First-principles data

At the r2SCAN level, Sc2Fe3Ru (space group R-3m) shows a unit cell volume (hexagonal axes, Z = 3) of 272.5 Å³. According to r²SCAN+SOC, Cd2Sn2As2BiSb (space group C2) has a unit cell volume (16 atoms) of 516.0 Å³ and a volume per atom of 32.25 Å³. At the PBEsol level, VAuZn2 (space group P4/mmm) shows a unit cell volume (Z = 1) of 57.19 Å³. According to r2SCAN, SrCuAs (space group P4/nmm) has a unit cell volume (6 atoms) of 131.8 Å³ and a volume per atom of 21.96 Å³.